Computed values

* SiS2 (Cc): PET-OMAD-S (machine-learned potential) lowest optical phonon at the zone centre (negative if imaginary) 56.40 cm⁻¹, mean linear thermal expansion coefficient at 300 K 13.80 10⁻⁶/K, mean Grüneisen parameter at 300 K 0.694, heat capacity at constant pressure at 300 K 62.25 J/(mol K), entropy at 298.15 K 74.52 J/(mol K); vs lab value: SiS2 (Ibam): heat capacity 77.5 J/(mol K) (298 K), standard entropy 80.33 J/(mol K) (298 K)
* TiV2Mo (Fm-3m, No. 225): r²SCAN lowest optical phonon at the zone centre (negative if imaginary) 160.2 cm⁻¹, mean linear thermal expansion coefficient at 300 K 7.989 10⁻⁶/K, mean Grüneisen parameter at 300 K 1.611, heat capacity at constant pressure at 300 K 99.12 J/(mol K), entropy at 298.15 K 127.28 J/(mol K)
* GaAl5As6 (Pmm2): PET-OMAD-S (machine-learned potential) lowest optical phonon at the zone centre (negative if imaginary) 57.37 cm⁻¹, mean linear thermal expansion coefficient at 300 K 3.751 10⁻⁶/K, mean Grüneisen parameter at 300 K 0.463, heat capacity at constant pressure at 300 K 268.6 J/(mol K), entropy at 298.15 K 353.8 J/(mol K)
* TaRh2Al (P4/mmm): PBEsol lowest optical phonon at the zone centre (negative if imaginary) 134.0 cm⁻¹, mean linear thermal expansion coefficient at 300 K 7.942 10⁻⁶/K, mean Grüneisen parameter at 300 K 2.088, heat capacity at constant pressure at 300 K 94.56 J/(mol K), entropy at 298.15 K 122.36 J/(mol K)
* Al3PAsSb (P3m1): PET-OMAD-S (machine-learned potential) lowest optical phonon at the zone centre (negative if imaginary) 51.45 cm⁻¹, mean linear thermal expansion coefficient at 300 K 4.034 10⁻⁶/K, thermal expansion coefficient across the c axis at 300 K 7.195 10⁻⁶/K, thermal expansion coefficient along the c axis at 300 K -2.288 10⁻⁶/K, mean Grüneisen parameter at 300 K 0.509, heat capacity at constant pressure at 300 K 132.30 J/(mol K)
* ZrTiGe2O8 (Immm, No. 71): PBEsol lowest optical phonon at the zone centre (negative if imaginary) 60.82 cm⁻¹, mean linear thermal expansion coefficient at 300 K 4.966 10⁻⁶/K, mean Grüneisen parameter at 300 K 1.107, heat capacity at constant pressure at 300 K 222.2 J/(mol K), entropy at 298.15 K 196.1 J/(mol K)
* Cd3HgTe4 (P-4m2, No. 115): PBEsol lowest optical phonon at the zone centre (negative if imaginary) 23.93 cm⁻¹, mean linear thermal expansion coefficient at 300 K 5.591 10⁻⁶/K, mean Grüneisen parameter at 300 K 0.592, heat capacity at constant pressure at 300 K 195.68 J/(mol K), entropy at 298.15 K 390.88 J/(mol K)
* Mg3CaO4 (Pmmm): PBEsol lowest optical phonon at the zone centre (negative if imaginary) 156.6 cm⁻¹, mean linear thermal expansion coefficient at 300 K 12.58 10⁻⁶/K, mean Grüneisen parameter at 300 K 1.757, heat capacity at constant pressure at 300 K 160.16 J/(mol K), entropy at 298.15 K 133.60 J/(mol K)
* VRuAs (F-43m, No. 216): PET-OMAD-S (machine-learned potential) lowest optical phonon at the zone centre (negative if imaginary) 216.6 cm⁻¹, mean linear thermal expansion coefficient at 300 K 8.241 10⁻⁶/K, mean Grüneisen parameter at 300 K 1.905, heat capacity at constant pressure at 300 K 69.51 J/(mol K), entropy at 298.15 K 83.85 J/(mol K)
* LaInAl2N4 (I-4, No. 82): PBEsol lowest optical phonon at the zone centre (negative if imaginary) 152.0 cm⁻¹, mean linear thermal expansion coefficient at 300 K 0.638 10⁻⁶/K, mean Grüneisen parameter at 300 K 0.082, heat capacity at constant pressure at 300 K 147.04 J/(mol K), entropy at 298.15 K 150.88 J/(mol K)
* Ga2AlBAs4 (P-42m, No. 111): r²SCAN lowest optical phonon at the zone centre (negative if imaginary) 92.13 cm⁻¹, mean linear thermal expansion coefficient at 300 K 5.541 10⁻⁶/K, mean Grüneisen parameter at 300 K 0.788, heat capacity at constant pressure at 300 K 175.36 J/(mol K), entropy at 298.15 K 216.00 J/(mol K)
* LaNiC2 (Amm2, No. 38): PBEsol lowest optical phonon at the zone centre (negative if imaginary) 154.8 cm⁻¹, mean linear thermal expansion coefficient at 300 K 7.413 10⁻⁶/K, mean Grüneisen parameter at 300 K 1.316, heat capacity at constant pressure at 300 K 79.64 J/(mol K), entropy at 298.15 K 89.88 J/(mol K)